Computed values

With VASP (PBEsol with hybrid band edges), we obtain for 10^18.1 cm⁻³ Cd-doped GaSe from growth at 900 °C and anion share 1 a log₁₀ of the hole density in cm⁻³ of 16.64, a log10 of the compensating charge density in cm⁻³ of 17.51 and a supersaturation of the dopant of 0.0650 eV.
Calculations on B-doped Si with a doping level of 10^18 cm⁻³ and a growth temperature of 650 °C with VASP (PBEsol with hybrid band edges) yield a log₁₀ of the hole density in cm⁻³ of 17.95, a log₁₀(solubility/cm⁻³) of 18.58 and a supersaturation of the dopant of -0.190 eV.
Calculations on beryllium-doped GaAs containing 40 mol% GaP, with a dopant concentration of 10^17.15 cm⁻³, grown at 600 °C and anion share 0.4 with our DFT code (r2SCAN) yield a log₁₀ of the hole density in cm⁻³ of 17.12 and a supersaturation of the dopant of -0.937 eV.
Calculations on 500 °C-annealed GaAs with a GaP content of 50% and magnesium doping of 10^18.9 cm⁻³ (growth conditions: 1000 °C, anion share 0.8, 10^−2 bar hydrogen) with VASP (PBEsol) yield a log₁₀ of the hole density in cm⁻³ of 18.90, a log₁₀(solubility/cm⁻³) of 19.71 and a supersaturation of the dopant of -0.294 eV.
Calculations on SnSe, doped with 10^15 cm⁻³ Ag, grown at 300 °C with anion share 1 with VASP (PBEsol) yield a log₁₀ of the hole density in cm⁻³ of 19.51, an acceptor level measured from the valence-band edge of 0.00487 eV and a supersaturation of the dopant of -0.478 eV.
Calculations on the 4H polytype of SiC containing 10^20.5 Al dopant atoms/cm³ after 1750 °C growth in a 10^−4 bar hydrogen ambient with anion share 0.8 followed by annealing at 1675 °C with our DFT code (r2SCAN) (remark: hydrogen from H2 or its compound with the anion, whichever gives it the lower chemical potential) yield a log₁₀ of the hole density in cm⁻³ of 20.50, a log₁₀(solubility/cm⁻³) of 20.20 and a supersaturation of the dopant of 0.277 eV.
Calculations on BP grown in a hydrogen ambient (10^−1 bar, 1100 °C, anion share 0.5) with Be at a doping level of 10^19 cm⁻³ and given a post-growth anneal at 600 °C with VASP (PBEsol) yield a log₁₀ of the hole density in cm⁻³ of 18.87 and a supersaturation of the dopant of -0.233 eV.
With our DFT code (r2SCAN), we obtain for 10^19 cm⁻³ Be-doped GaAs from growth at 1000 °C and anion share 0.4 a log₁₀ of the hole density in cm⁻³ of 19.00, a log10 of the compensating charge density in cm⁻³ of 13.02, a log₁₀(solubility/cm⁻³) of 20.65 and a supersaturation of the dopant of -0.918 eV.
Calculations on cubic BN, doped with 10^18.78 cm⁻³ Be, grown at 900 °C with anion share 0 with our DFT code (r2SCAN) yield a log₁₀ of the hole density in cm⁻³ of 17.37, a log10 of the compensating charge density in cm⁻³ of 18.11 and a supersaturation of the dopant of 1.21 eV.
Calculations on 10^18.25 cm⁻³ Na-doped SnSe from growth at 700 °C and anion share 1 with our DFT code (r2SCAN) yield a log₁₀ of the hole density in cm⁻³ of 20.40, a log10 of the compensating charge density in cm⁻³ of 15.57, a log₁₀(solubility/cm⁻³) of 20.67 and a supersaturation of the dopant of -0.574 eV.
Calculations on CdTe, doped with 10^16.5 cm⁻³ P, grown at 1000 °C with anion share 0.2 with our DFT code (r2SCAN) yield a log₁₀ of the hole density in cm⁻³ of 17.67, a log10 of the compensating charge density in cm⁻³ of 15.76, a log₁₀(solubility/cm⁻³) of 19.92 and a supersaturation of the dopant of -1.32 eV.
Calculations on beryllium-doped GaAs containing 35 mol% AlAs, with a dopant concentration of 10^19.83 cm⁻³, grown at 875 °C and anion share 0.6 with VASP (PBEsol with hybrid band edges) yield a log₁₀ of the hole density in cm⁻³ of 19.54, an acceptor level measured from the valence-band edge of 0.0373 eV and a supersaturation of the dopant of -0.0466 eV.
With HSE (33% exact exchange) defect energies in mass action, we obtain for 10^16.7 cm⁻³ Mg-doped GaAs from growth at 520 °C and anion share 0.6 a log₁₀ of the hole density in cm⁻³ of 16.69 and a supersaturation of the dopant of -0.328 eV.
With VASP (PBEsol), we obtain for 10^20.7 cm⁻³ Nb-doped MoSe2 from growth at 1100 °C and anion share 0.65 a log₁₀ of the hole density in cm⁻³ of 20.70, an acceptor level measured from the valence-band edge of 0.0840 eV, a log₁₀(solubility/cm⁻³) of 21.17 and a supersaturation of the dopant of -0.343 eV.
Calculations on 400 °C-annealed InAs with a GaAs content of 47% and beryllium doping of 10^18.8 cm⁻³ (growth conditions: 900 °C, anion share 0.55, 10^−1 bar hydrogen) with HSE (33% exact exchange) defect energies in mass action yield a log₁₀ of the hole density in cm⁻³ of 18.80, a log10 of the compensating charge density in cm⁻³ of 14.41, a log₁₀(solubility/cm⁻³) of 19.55 and a supersaturation of the dopant of -0.348 eV.
Calculations on 10^19.8 cm⁻³ P-doped ZnTe from growth at 575 °C and anion share 1 with VASP (PBEsol with hybrid band edges) yield a log₁₀ of the hole density in cm⁻³ of 19.22, an acceptor level measured from the valence-band edge of 0.0447 eV, a log10 of the compensating charge density in cm⁻³ of 19.36 and a supersaturation of the dopant of 0.774 eV.
Calculations on GaP grown in a hydrogen ambient (10^−1.5 bar, 800 °C, anion share 0.5) with Zn at a doping level of 10^18.3 cm⁻³ and given a post-growth anneal at 625 °C with VASP (PBEsol) yield a log₁₀ of the hole density in cm⁻³ of 18.19, an acceptor level measured from the valence-band edge of 0.0404 eV and a supersaturation of the dopant of -0.850 eV.
With VASP (PBEsol), we obtain for 10^19 cm⁻³ Mg-doped GaSb from growth at 650 °C and anion share 0.3 a log₁₀ of the hole density in cm⁻³ of 19.63, an acceptor level measured from the valence-band edge of 0.0102 eV, a log10 of the compensating charge density in cm⁻³ of 14.98 and a supersaturation of the dopant of -0.227 eV.
Calculations on Ge, doped with 10^19.7 cm⁻³ Ga, grown at 600 °C with VASP (PBEsol with hybrid band edges) yield a log₁₀ of the hole density in cm⁻³ of 19.70, a log₁₀(solubility/cm⁻³) of 20.39 and a supersaturation of the dopant of -0.348 eV.
With VASP (PBEsol with hybrid band edges), we obtain for lithium-doped ZnSe containing 50 mol% ZnTe, with a dopant concentration of 10^18 cm⁻³, grown at 600 °C and anion share 0.5 a log₁₀ of the hole density in cm⁻³ of 15.05, a log10 of the compensating charge density in cm⁻³ of 17.68, a log₁₀(solubility/cm⁻³) of 19.89 and a supersaturation of the dopant of -0.269 eV.
Calculations on CuInSe2, doped with 10^17.2 cm⁻³ Li, grown at 600 °C with anion share 1 and copper share 1 with VASP (PBEsol with hybrid band edges) yield a log₁₀ of the hole density in cm⁻³ of 17.22, a log10 of the compensating charge density in cm⁻³ of 20.25 and a supersaturation of the dopant of -0.798 eV.
Calculations on CuGaSe2, doped with 10^19 cm⁻³ Mg, grown at 850 °C with anion share 1 and copper share 1 with VASP (PBEsol with hybrid band edges) yield a log₁₀ of the hole density in cm⁻³ of 18.37 and an acceptor level measured from the valence-band edge of 0.0408 eV.
Calculations on magnesium-doped GaAs containing 35 mol% AlAs, with a dopant concentration of 10^17.55 cm⁻³, grown at 600 °C and anion share 0.42 with VASP (PBEsol with hybrid band edges) yield a log₁₀ of the hole density in cm⁻³ of 17.48, an acceptor level measured from the valence-band edge of 0.0334 eV, a log10 of the compensating charge density in cm⁻³ of 15.64 and a supersaturation of the dopant of 0.0240 eV.
With VASP (PBEsol with hybrid band edges), we obtain for sulfur-doped CuI containing 10 mol% CuBr, with a dopant concentration of 10^15 cm⁻³, grown at 200 °C and anion share 0.68 a log₁₀ of the hole density in cm⁻³ of 18.38, an acceptor level measured from the valence-band edge of 0.354 eV, a log10 of the compensating charge density in cm⁻³ of 16.75, a log₁₀(solubility/cm⁻³) of 16.55 and a supersaturation of the dopant of -0.0733 eV.